{"formula": "orthorhombic SnGeSi2", "sg": "Pna21", "xc": "DFT (r2SCAN)", "unit cell volume [Å³]": 382.9, "number of formula units Z": 4}
{"formula": "orthorhombic MoTi3Si2", "sg": "Fmm2", "xc": "vdW-DF3-opt1", "unit cell volume (24 atoms) [Å³]": 357.2}
{"formula": "Ta5Cu", "sg": "Cmmm", "xc": "HISS", "unit cell volume (Z = 2) [Å³]": 205.7}
{"formula": "orthorhombic MoW", "sg": "Cmmm", "xc": "DFT (PBE)", "unit cell volume [Å³]": 191.6, "number of formula units Z": 6}
{"formula": "RbKNaF3", "sg": "Imm2", "xc": "DFT (LDA)", "unit cell volume (12 atoms) [Å³]": 206.4}
{"formula": "tetragonal TiBaO3", "sg": "P4mm", "xc": "SOGGA", "unit cell volume [Å³]": 62.73, "number of atoms in the cell": 5}
{"formula": "monoclinic ordered Mg0.6Zn0.4O", "sg": "C2/m", "xc": "r2SCAN+D3(BJ)-ATM", "unit cell volume [Å³]": 187.8, "number of atoms in the cell": 20, "volume per atom [Å³]": 9.389}
{"formula": "Sn", "sg": "P6/mmm", "xc": "DFT (r2SCAN)", "unit cell volume (1 atom) [Å³]": 27.51}
{"formula": "tetragonal CrHfC2", "sg": "P4/mmm", "xc": "MACE-MPA-0 (machine-learned potential)", "remark": "not the ground state", "unit cell volume [Å³]": 42.57, "number of formula units Z": 1}
{"formula": "Li2BiInSe4", "sg": "I-4m2", "xc": "r2SCAN+rVV10", "unit cell volume [Å³]": 364.6, "number of atoms in the cell": 16}
{"formula": "Al4TeSe2S", "sg": "P3m1", "xc": "r2SCAN+rVV10", "unit cell volume [Å³]": 205.0, "number of formula units Z": 1}
{"formula": "trigonal Bi2Se", "sg": "P-3m1", "xc": "r2SCAN+D4", "unit cell volume (Z = 3) [Å³]": 288.4}
{"formula": "cubic Pt2LiGe", "sg": "Fm-3m", "xc": "DFT (LDA)", "unit cell volume (16 atoms) [Å³]": 213.5}
{"formula": "orthorhombic Cu2Ca2AsSb", "sg": "Ama2", "xc": "DFT (r2SCAN)", "unit cell volume [Å³]": 1041, "number of formula units Z": 8}
{"formula": "ScAgPtZn", "sg": "F-43m", "xc": "PET-OMat-S (machine-learned potential)", "unit cell volume (16 atoms) [Å³]": 271.9}
{"formula": "C5H4AgN2O6Re", "sg": "P21/c", "xc": "r2SCAN+rVV10", "unit cell volume [Å³]": 926.4, "number of formula units Z": 4}
{"formula": "CuSbS3", "sg": "C2/m", "xc": "MACE-MPA-0 (machine-learned potential)", "unit cell volume (Z = 4) [Å³]": 551.3}
{"formula": "rhombohedral In2MgSb2", "sg": "R-3m", "xc": "r2SCAN+rVV10", "unit cell volume (hexagonal axes, 15 atoms) [Å³]": 445.7}
{"formula": "trigonal Er2O2Se", "sg": "P-3m1", "xc": "DFT (r2SCAN)", "unit cell volume [Å³]": 83.05, "number of formula units Z": 1}
{"formula": "monoclinic ZnSr3Ge3", "sg": "C2/m", "xc": "DFT (r2SCAN)", "unit cell volume [Å³]": 734.4, "number of formula units Z": 4}
{"formula": "hexagonal Zn3LaC2", "sg": "P6/mmm", "xc": "WC", "unit cell volume [Å³]": 80.57, "number of atoms in the cell": 6}
{"formula": "cubic NbNaF6", "sg": "Fm-3m", "xc": "hybrid DFT (HSE06)", "unit cell volume [Å³]": 591.6, "number of atoms in the cell": 32}
{"formula": "BaCoF4", "sg": "Cmc21", "xc": "MACE-MPA-0 (machine-learned potential)", "unit cell volume [Å³]": 391.1, "number of formula units Z": 4, "volume per atom [Å³]": 16.30}
{"formula": "trigonal RhCaTeO6", "sg": "P-31c", "xc": "DFT (r2SCAN)", "unit cell volume (18 atoms) [Å³]": 233.3}